[PBE] ordered NaIn0.5Ga0.5 [F-43m]: unit cell volume (16 atoms) = 382.2 Å³
[MACE-MPA-0+D3(BJ) (machine-learned potential)] PtSe2O8 [C2/m]: unit cell volume = 349.0 Å³, number of formula units Z = 2
[r2SCAN] In3 Pd2 [P-3m1]: unit cell volume (Z = 1) = 99.95 Å³
[r²SCAN+D4] ceria (CeO2) [Fm-3m]: unit cell volume (Z = 4) = 159.8 Å³
[PET-OMAD-S (machine-learned potential)] Ge2 S6 Sc1 Ta1 [Fm-3m]: unit cell volume = 877.1 Å³, number of atoms in the cell = 40, volume per atom = 21.93 Å³
[r²SCAN+D4] Cd1 In2 Mg2 Zn1 [P-4m2]: unit cell volume = 137.9 Å³, number of formula units Z = 1
[MACE-MPA-0 (machine-learned potential)] B2 cobalt aluminide: unit cell volume = 23.16 Å³, number of formula units Z = 1
[r2SCAN] Ga3 In1 N4 [P-43m]: unit cell volume = 98.80 Å³, number of formula units Z = 1, volume per atom = 12.35 Å³
[r2SCAN] Co2 Pb1 Zr2 [Cmmm]: unit cell volume = 182.9 Å³, number of formula units Z = 2
[PBEsol+D3(BJ)] B1 O3 P1 Sr3 [P63/mmc]: unit cell volume = 289.4 Å³, number of formula units Z = 2, volume per atom = 18.09 Å³
[r2SCAN] As1 Ga4 Sb3 [I-42m]: unit cell volume = 435.5 Å³, number of formula units Z = 2
[PBE] C1 S1 Zn3 [P3m1]: unit cell volume = 72.71 Å³, number of atoms in the cell = 5, volume per atom = 14.54 Å³
[HSE06] rutile iridium oxide: unit cell volume = 63.36 Å³, number of formula units Z = 2
[r2SCAN] As1 In4 Sb3 [C2/m]: unit cell volume = 430.3 Å³, number of formula units Z = 2, volume per atom = 26.89 Å³
[LDA] Co1 Fe1 Ni6 [P4/mmm]: unit cell volume = 81.11 Å³, number of formula units Z = 1
[LDA] C1 Ge3 [P63mc]: unit cell volume = 132.8 Å³, number of formula units Z = 2, volume per atom = 16.60 Å³